Compound  Space group  System  Method  Remark  Result
C3H8ON2  Fdd2  -  HSE  -  high-frequency relative permittivity 2.30; refraction index 1.52; linear birefringence 0.065; sub-gap reflectivity R 0.042; electronic polarizability 8.52 Å³ per formula unit
Mg7InBi6  R3  -  r2SCAN+rVV10  -  average Bader charge of Mg 1.50 e; average Bader charge of In 0.55 e; average Bader charge of Bi -1.84 e
Cs2LiNp3S8  P1  -  HSE  -  theoretical direct band gap 1.52 eV
Na4Zr2Si3O12  R-3c  -  r²SCAN  -  bulk-to-shear modulus ratio 1.65; vl 7.39 km/s; S-wave velocity VS 4.28 km/s; Debye-averaged speed of sound 4.75 km/s; characteristic Debye temperature Θ 603 K; κL,min 1.6 W/m·K
Pnma PtSi(101) on Pnma Sn2S3(101)  -  -  r2SCAN+rVV10 with HSE06 band edges  this method failed a lab check: a barrier's change between two metals on one substrate  n-type SBH 0.62 eV; p-type SBH 0.60 eV
K2Pd3Se4  Fddd  -  r2SCAN+rVV10  -  magnetic moment 0.0 μ_B/atom
Sr2Zn2Ge  C2/m  -  r²SCAN  -  Fermi-level density of states 0.37 per eV per atom
NbPt3Al2  P4/mmm  -  r²SCAN  -  ε1 at 633 nm -0.87; optical dielectric constant (imaginary part, 633 nm) 16
SnGePb6  P3m1  -  r²SCAN  -  lowest zone-centre optic mode frequency (negative when imaginary) 11.46 cm^-1
C18H24FeN14O6  R-3  -  r2SCAN+rVV10  -  n-type DOS effective mass 19 m_0; effective density of states for electrons at T = 300 K 2.1e+21 per cm³; splitting between the lowest and second-lowest conduction bands 0.42 eV; hole density-of-states effective mass 33 m_0; effective density of states in the valence band at 300 K 4.8e+21 per cm³; ΔE(VB1–VB2) 0.00 eV
Mg3HgAs16  C2  temperature: 300, bands: hse06, carriers: holes, doping: 19  strained cells' stresses (r2SCAN)  -  longitudinal elastic constant cl (input to AMSET) 72 GPa
Nb4Co5As5  I-4  -  r²SCAN  -  formation energy -0.5 eV/atom
LaZn9Al2  I41/amd  -  r²SCAN  -  theoretical E_gap 0.0 eV
Yb5Co4Si14  P21/c  -  r²SCAN  -  average Bader charge of Yb 1.42 e; average Bader charge of Co -0.66 e; average Bader charge of Si -0.32 e
Sc2MgCo  P4/mmm  -  r²SCAN  -  rigidity modulus 44.5 GPa; Young's modulus (Y) 109 GPa; lateral contraction ratio ν 0.22; ρ 3.64 g/cc; bulk modulus of elasticity 64.1 GPa; universal anisotropy factor AU 0.77
LuAgSn  P-62m  -  PBEsol + spin-orbit coupling  -  electron-phonon resistivity at 300 K 37 μΩ·cm